1. Y<sub>3</sub>Ag<sub>4</sub>InS<sub>8</sub> (yttrium silver indium sulfide) [R-3m]: r2SCAN+rVV10 splitting of the top two valence bands 0.00 eV
2. fcc Ag(100)/chalcopyrite CuBS<sub>2</sub>(110) junction: r2SCAN+rVV10 (remark: this method failed a lab check: work of separation) W<sub>sep</sub> 0.658 J/m²
3. HgIn<sub>4</sub>I<sub>2</sub>Br<sub>2</sub> [C2/m]: HSE06 calculated band gap E<sub>g</sub> 0.17 eV
4. NaAsSe<sub>3</sub> [P2<sub>1</sub>]: r2SCAN+rVV10 hole effective mass at 16° from the a* axis 0.76 m₀, m<sub>h</sub>* (16° from c) 3.0 m₀, b-axis hole mass m<sub>h</sub>,b 5.3 m₀
5. AgHgTeI [R3m]: r2SCAN+rVV10 conduction-band effective mass parallel to the ab plane 0.035 m₀, effective electron mass in the c direction 0.13 m₀
6. MgZn<sub>2</sub>O<sub>3</sub> (magnesium zinc oxide) [Imm2]: HSE06 high-frequency dielectric constant 3.37, refraction index 1.84, birefringence 0.015, normal-incidence reflectivity from ε<sub>∞</sub> 0.087, α<sub>el</sub> 7.47 Å³ per formula unit
7. InNpI<sub>6</sub> (indium neptunium iodide) [C2]: r2SCAN+rVV10 iodine 5p occupation number per atom 5.2, occupied I 5p band center relative to the valence band maximum -2.24 eV
8. C<sub>8</sub>H<sub>12</sub>O<sub>2</sub> [P-1]: r2SCAN+rVV10 C11 18.1 GPa, C12 6.5 GPa, C13 9.9 GPa, C22 23.7 GPa, C23 7.9 GPa, C33 20.9 GPa
9. Mg<sub>2</sub>CdSe<sub>3</sub> (magnesium cadmium selenide) [Cmc2<sub>1</sub>]: WC average volume per atom 27.3 Å³ per atom
10. Pb<sub>3</sub>MoO<sub>6</sub> (lead molybdenum oxide) [C2/m]: LDA (remark: doubtful: it includes the strain energy of another functional's geometry) formation enthalpy -1.77 eV per atom
11. CaPtO<sub>3</sub> (calcium platinum oxide) [P6<sub>3</sub>mc]: PET-OMAD-S (machine-learned potential) wavenumber of the lowest-lying optical phonon at the Brillouin zone centre (negative if imaginary) -179.5 1/cm
12. SrZnSn intermetallic [P6<sub>3</sub>/mmc]: r2SCAN shear modulus 34.2 GPa, Young's modulus (Y) 81.3 GPa, transverse contraction ratio 0.19, calculated density 5.33 g/cm³, bulk modulus −V(∂P/∂V) 40.8 GPa, universal anisotropy 0.56
13. LaSc<sub>2</sub>Pt<sub>4</sub>Al intermetallic [R-3m]: r2SCAN unscreened Drude plasma frequency ħω_p 3.03 eV, lowest volume plasmon energy E<sub>p</sub> 12.98 eV, Q<sub>LSP</sub> (−ε′/ε″) at 633 nm 0.54, solar absorptance of an opaque sample 38 %, T<sub>lum</sub> (film thickness 10 nm) 27 %, width of the hyperbolic region 0.00 eV
14. In<sub>6</sub>S<sub>7</sub> (indium sulfide) [P2<sub>1</sub>/m], Vac<sub>S</sub>, reduced coordinates (0.24, 0.25, 0.23), position 2e: r2SCAN with HSE06 band edges (remark: further charges may be stable) (0/+2) transition level above the valence band 0.17 eV, (0/+2) transition level below the conduction band 0.64 eV, (−2/0) transition level above the valence band 0.70 eV, (−2/0) transition level below the conduction band 0.11 eV
15. a-AlZrO<sub>x</sub>N<sub>y</sub> (Al:Zr = 74:26, O:N = 59:41): r2SCAN+rVV10 (remark: a learned potential made the glass) mass density (ρ) 3.898 g/cm³, Young's modulus (Y) 170.180 GPa, mean cation coordination number 4.710, average distance between bonded atoms 1.942 Å, per-atom formation energy -2.483 eV per atom
16. KNp<sub>4</sub>O<sub>12</sub> (potassium neptunium oxide) [C2/m], recoil-free γ-ray resonance absorption by neptunium-237: r2SCAN site-averaged isomer shift δ<sub>IS</sub> (rel. to NpAl<sub>2</sub>) -49 mm/s
17. BaBiAs<sub>2</sub> (barium bismuth arsenide) [C2/m]: r2SCAN+rVV10 unscreened Drude plasma frequency ħω_p 1.50 eV, smallest eigenvalue of the unscreened plasma frequency tensor 0.88 eV, lowest volume plasmon energy E<sub>p</sub> 12.21 eV, solar absorptance of an opaque sample 56 %, T<sub>lum</sub> (film thickness 10 nm) 28 %, width of the hyperbolic region 0.00 eV
18. SbTaO<sub>4</sub> [I4<sub>1</sub>/a]: HISS wavenumber of the lowest-lying optical phonon at the Brillouin zone centre (negative if imaginary) -135.2 1/cm
19. CsTaOI3Br [P1]: vdW-DF3-opt1 average volume per atom 32.2 Å³ per atom
20. SrGdCuSe3 [Pnma], 155Gd Mössbauer spectrum: r2SCAN+rVV10 Gd isomer shift relative to the SmPd<sub>3</sub> source 0.55 mm/s, quadrupole coupling eQV_zz at the Gd site -0.58 mm/s, EFG tensor eigenvalue V<sub>zz</sub> for Gd -1.32 ×10²¹ V/m², asymmetry parameter of the electric field gradient at Gd 0.46
21. Sr<sub>4</sub>PbO<sub>5</sub> (strontium lead oxide) [C2/m]: r2SCAN calculated band gap E<sub>g</sub> 3.24 eV
22. Mg<sub>2</sub>Zr<sub>3</sub>TaN<sub>6</sub> (magnesium zirconium tantalum nitride) [C2/m]: r2SCAN Fermi-level density of states 0.28 per eV per atom
23. ScWRh6 [P4/mmm]: r2SCAN Fermi-level density of states 0.56 per eV per atom
24. Li<sub>2</sub>TlI<sub>2</sub>Br [P-4m2]: r2SCAN+rVV10 magnitude of the Br quadrupole coupling constant 20.6 MHz, highest Br NQR frequency 10.3 MHz